Simulation summary

CoAg7 (space group I4/mmm) by EAM (force field) -> volume of the conventional unit cell (Z = 2) 261.7 Å³
Ni4InSn2Sb (space group I4/mmm) by GGA-PBEsol -> volume of the conventional unit cell (Z = 2) 277.7 Å³, volume per atom 17.35 Å³
FeS (space group P4/nmm) by LDA -> volume of the conventional unit cell 60.53 Å³, number of formula units Z 2
AgLuMg2 (space group F-43m) by r²SCAN -> volume of the conventional unit cell (16 atoms) 340.3 Å³
Pb11SnAg2Ni6 (space group Pm) by GGA-PBEsol -> volume of the conventional unit cell (20 atoms) 436.8 Å³
PtLa2O4 (space group I4/mmm) by MACE-MPA-0 (machine-learned potential) -> volume of the conventional unit cell (14 atoms) 213.8 Å³
NiGeSb (space group R-3m) by r²SCAN -> volume of the conventional unit cell (hexagonal axes, Z = 6) 356.9 Å³
Ga2PSb (space group Pmn21) by PET-OMAD-S (machine-learned potential) -> volume of the conventional unit cell 191.2 Å³, number of formula units Z 2
In7PdBa2 (space group P-4m2) by r²SCAN -> volume of the conventional unit cell 287.1 Å³, number of atoms in the cell 10, volume per atom 28.71 Å³
In4PtPd3Ba2 (space group P-4m2) by r²SCAN -> volume of the conventional unit cell 247.2 Å³, number of atoms in the cell 10
HgBe3Te2S2 (space group Cmm2) by r²SCAN -> volume of the conventional unit cell 337.8 Å³, number of formula units Z 2, volume per atom 21.11 Å³
InAt (space group Fm-3m) by PET-MAD-S 1.6 (machine-learned potential) -> volume of the conventional unit cell (8 atoms) 344.7 Å³